Calculated properties

At the r2SCAN+rVV10 level, HgSr2S3 in I4/mmm, #139 shows a conventional cell volume of 302.6 Å³ and a number of formula units Z of 2.
At the DFT-PBEsol level, CaBaSeS in P1, #1 shows a cell volume of 340.3 Å³ and a number of formula units Z of 3.
According to TM, Al2InPAs2 in I-4m2, #119 has a cell volume (Z = 2) of 280.7 Å³.
At the DFT-PBEsol level, HgTe (mercuric telluride) in F-43m, #216 shows a volume of the unit cell (Z = 4) of 275.8 Å³.
At the DFT-r2SCAN level, MgCa4 in I4/m, #87 shows a cell volume (10 atoms) of 386.7 Å³ and a volume per atom of 38.67 Å³.
According to DFT (LDA), PbMnSr in P4/nmm, #129 (remark: not the ground state) has a unit cell volume (6 atoms) of 157.2 Å³ and a volume per atom of 26.20 Å³.
According to HISS, Al4MgSr in Cmmm, #65 has a unit cell volume (12 atoms) of 268.2 Å³.
At the DFT-r2SCAN level, Zn2PtTa4 in Cmmm, #65 shows a cell volume V of 226.4 Å³ and a number of formula units Z of 2.
At the r2SCAN+rVV10 level, SnTlAsSe3 in P21/m, #11 shows a conventional cell volume (12 atoms) of 315.4 Å³.
At the DFT-PBEsol level, InAsS2Se2 in C2, #5 shows a volume of the unit cell (Z = 2) of 318.5 Å³ and a volume per atom of 26.55 Å³.
At the CHGNet 0.3.0 (machine-learned potential) level, B2 ZrCo in Pm-3m shows a unit cell volume of 32.59 Å³ and a number of formula units Z of 1.
According to DFT-r2SCAN, VMo in Imma has a conventional cell volume of 114.8 Å³ and a number of formula units Z of 4.